According to r2SCAN+rVV10, C₂₆H₃₀Cl₂F₂N₄O₂Pd in P1̄ has an electric field gradient (EFG) V_zz at oxygen nuclei of -15.6 ×10²¹ V/m², a η_Q(O) of 0.08, an abs(C_Q) for O of 9.69 MHz, a highest NQR transition frequency for O of 2.90 MHz, an electric field gradient (EFG) V_zz at chlorine nuclei of 19.4 ×10²¹ V/m² and a η_Q(Cl) of 0.28.
According to r2SCAN, Cu₄GaSn in Cmcm has an intensity reflection coefficient at 450 nm of 66 %, an intensity reflection coefficient at 550 nm of 68 %, an intensity reflection coefficient at 633 nm of 73 % and an intensity reflection coefficient at 650 nm of 74 %.
According to r2SCAN, the (101) surface of CaPt2Ge2 in P4/nmm (ending in half a plane of Ca over PtGe) has a surface energy per unit area of 0.94 J/m².
At the MS1 level, delafossite LaCuO₂ (ε_[112̄0] = +1%, uniaxial) shows a strain energy per atom of 0.635 meV atom⁻¹ and a uniaxial stress (tension positive) of 1.199 GPa.
According to r2SCAN+rVV10, AcH2I in P-3m1 has an occupation n_6d per Ac atom of 1.9, an occupation n_5f per Ac atom of 0.4, a centre of gravity of the occupied Ac 5f states with respect to the top of the valence band of -1.41 eV, an occupation n_1s per H atom of 1.1, a centre of gravity of the occupied H 1s states with respect to the top of the valence band of -1.78 eV and an occupation n_5p per I atom of 5.1.
At the r2SCAN level, YNi₄Pt₈ in I4/mmm shows a mean Bader atomic volume of yttrium of 13.6 Å³, a mean Bader atomic volume of nickel of 10.0 Å³ and a mean Bader atomic volume of platinum of 17.5 Å³.
According to r2SCAN, MnPt₅Zn₆ in Cmmm has a net magnetic moment μ of 0.00 Bohr magnetons per atom.
At the HISS level, MnPd5 in P-62m (+4.5% shear strain between [1-100] and [11-20]) (remark: not the ground state) shows a net magnetic moment μ of 0.97 Bohr magnetons per atom.
According to r2SCAN, Ti₂PtCu in I4/mmm has a magnitude of the Ti spin magnetic moment with spin-orbit coupling of 0.61 μB.
According to r2SCAN, a (111̄)-oriented surface of Ba₅Nb₂O₉(O₂) in C2/c (O termination above Ba₃O₄, from the bulk band edges) has a surface ionization energy of 3.53 eV.
According to r2SCAN+rVV10 and r2SCAN, InAsS₄ in I4̄ has a conduction-band Fröhlich electron–phonon coupling constant of 1.53, a binding energy of the electron polaron of 41 meV, a polaron mass for electrons of 1.1 mₑ, a hole–LO-phonon Fröhlich coupling α_h of 1.65, a polaron binding energy E_p (holes) of 44 meV and a polaronic hole mass of 1.3 mₑ.
According to r2SCAN, Ta migration by the interstitial mechanism in InP (zinc-blende, charge +4, unpaired electrons: 1) has a 3D migration barrier of 1.88 eV.
According to HSE06, Li₂MgVF₆ in R3 has a calculated energy band gap of 4.32 eV.
According to r2SCAN, TiFeRhGa in F4̄3m has an average partial charge on titanium by Bader partitioning of 1.43 e, an average partial charge on iron by Bader partitioning of -0.35 e, an average partial charge on rhodium by Bader partitioning of -1.25 e and an average partial charge on gallium by Bader partitioning of 0.17 e.
According to HSE06, Co₁₅O₂₈ in P1̄ has a highest Co on-site moment magnitude within atom-centered spheres of 2.59 μB.
According to r2SCAN with spin–orbit coupling, electrons in AgCd2AlTe4 in I-42m has a maximum power factor divided by relaxation time at 900 K with a Seebeck coefficient magnitude of at least 100 μV/K of 7.0 ×10¹⁰ W/(m K² s).